cubic Ge3As4O12 [No. 215]; DFT (PBE); net magnetic moment 0.00 μB/formula unit
rhombohedral Nb2TaTi4C2N5 [No. 166]; r2SCAN meta-GGA; net moment 0.00 μB per formula unit
monoclinic Co2O3 [No. 12]; r2SCAN meta-GGA; magnetic moment 0.00 μB per formula unit
tetragonal Be2Ir2Ce [No. 139]; r2SCAN meta-GGA; total magnetic moment 0.8 μB per formula unit
CsCoCl3 [P63/mmc]; optB88-vdW (remark: other calculations of this phase find no net moment); magnetic moment per formula unit 3.01 μB
monoclinic ZrCuRb3S4 [No. 5]; r2SCAN meta-GGA; total magnetic moment per formula unit 0.00 μB
orthorhombic NiPdPtFe [No. 47]; LAK; total magnetic moment 5.04 μB per formula unit
orthorhombic V3TiO8 [No. 65]; HSE03 (remark: another spin order may be lower); magnetic moment 3.0 μB per formula unit
tetragonal NiNa2KO2 [No. 139]; LDA+U (remark: other calculations of this phase find no net moment); net moment per formula unit 1.00 μB
monoclinic IrNiSe4 [No. 12]; r2SCAN+rVV10; net magnetic moment 0.00 μB per formula unit
tetragonal SnBeCu2S4 [No. 82]; r2SCAN+rVV10; total spin moment 0.00 μB per formula unit
monoclinic ZrULa2N4 [No. 10]; r2SCAN meta-GGA; total magnetic moment 0.00 μB/formula unit
tetragonal Sc2La2O [No. 123]; r2SCAN meta-GGA; magnetic moment 0.00 μB per formula unit
tetragonal FeMnTe2 [No. 115]; r2SCAN meta-GGA; net magnetic moment 0.00 μB/formula unit
monoclinic Zr2HfO [No. 15]; DFT-LDA; net magnetic moment per formula unit 0.00 μB
tetragonal Sn3In2RuNb [No. 113]; r2SCAN meta-GGA; magnetic moment per formula unit 0.00 μB
tetragonal NbO2 [No. 139]; DFT (PBEsol); magnetic moment per formula unit 0.00 μB
tetragonal NbSrO3 [No. 140]; r2SCAN meta-GGA; net magnetic moment per formula unit 0.00 μB
rhombohedral NbTiVS6 [No. 146]; HSE06+D3(BJ) (remark: another spin order may be lower); total magnetic moment 1.97 μB per formula unit
Ga2AlP3 [Pmma]; r2SCAN meta-GGA; total magnetic moment per formula unit 0.00 μB
monoclinic Al4CO4 [No. 4]; r2SCAN meta-GGA; total magnetic moment 0.00 μB per formula unit
orthorhombic AuRhMn2 [No. 47]; r2SCAN meta-GGA; net moment per formula unit 0.00 μB
monoclinic Tl3S2 [No. 4]; r2SCAN+rVV10; magnetic moment 0.00 μB/formula unit
rhombohedral TcCoCl6 [No. 146]; r2SCAN+U+rVV10; total spin moment per formula unit 0.00 μB